Simulation summary

At the r²SCAN+U, with Eu²⁺ and U = 5 eV level, Eu2TiO4 in I4/mmm (U: 5, valence: 2) shows a r2SCAN+U energy of the highest occupied 4f state of 2.1 eV and a lowest empty 4f level in r2SCAN+U of 12.7 eV.